r²SCAN predicts that Ba₂LuCmO₆ [#225] has an electric field gradient (EFG) Vzz at barium nuclei of 0.00 ×10²¹ V/m², an electric field gradient (EFG) Vzz at lutetium nuclei of 0.00 ×10²¹ V/m², a principal EFG component Vzz at the Cm nucleus of 0.00 ×10²¹ V/m², an electric field gradient (EFG) Vzz at oxygen nuclei of 3.10 ×10²¹ V/m², an EFG asymmetry parameter η at the O site of 0.00 and an O quadrupolar coupling magnitude of 1.92 MHz.